DFT results

hybrid DFT (HSE06) gives TiTaS3 in P2_1/m, monoclinic a computed band-gap energy (incl. SOC) of 0.00 eV.
r²SCAN+rVV10 gives K3Ag2SnCl9 in P-3m1, trigonal a computed band-gap energy (incl. SOC) of 0.00 eV.
DFT (r2SCAN) gives Fe3PtAs8 in P2/m, monoclinic a computed band-gap energy (incl. SOC) of 0.00 eV.
DFT (r2SCAN) gives Sr3Au2Al4 in C2/m, monoclinic a computed band-gap energy (incl. SOC) of 0.00 eV.